Computed values

formula, symmetry, system, method, remark, (+2/+1) double donor level above the valence band [eV], (+2/+1) double donor level below the conduction band [eV], (+1/0) donor level above the valence band [eV], (+1/0) donor level below the conduction band [eV]
ordered Mg0.25Hg0.75Se, #215, selenium vacancy, HSE06, further charges may be stable, 0.75, 0.01, 0.77, 0.00